formula & space group & functional & remark & result \\
\hline
Ba$_4$Ge$_2$O & P2$_1$/m & DFT-r2SCAN & elastically unstable & elastic modulus c$_{46}$ -0.5 GPa \\
RhPt$_3$Ga$_2$ & Pmc2$_1$ & DFT-r2SCAN & - & DOS at the Fermi level (SOC included) 0.43 per eV per atom \\